At the PBEsol level, tetragonal Mo2N shows a conventional cell volume (Z = 4) of 141.4 Å³ and a volume per atom of 11.79 Å³. At the PBEsol level, FePd [R-3m] shows a conventional cell volume (hexagonal axes, 6 atoms) of 79.91 Å³. At the PBEsol level, tetragonal Ag2CdGeSe4 [I-4] shows a conventional cell volume of 411.2 Å³ and a number of formula units Z of 2. According to PBEsol, cubic RuPd3 [Pm-3m] has a conventional cell volume (Z = 1) of 56.81 Å³.